First-principles data

hybrid DFT (HSE06) gives the (010) surface of Al5O3N3 (Pmm2) (ending in AlN over O, from the bulk band edges) a CBM depth below vacuum of 1.38 eV.